DFT results

When Ca₃BiAs [Pmmn, orthorhombic] is calculated with r²SCAN+rVV10, the F_vib(50 K) is 24 meV/atom, the F_vib(100 K) is 19 meV/atom, the F_vib(200 K) is -6 meV/atom, the F_vib(298 K) is -41 meV/atom, the F_vib(600 K) is -194 meV/atom and the F_vib(1000 K) is -456 meV/atom.
We ran r2SCAN meta-GGA on Co₃Cu₂Si [P2₁/m, monoclinic] and found that its ΔEf is -0.10 eV atom⁻¹.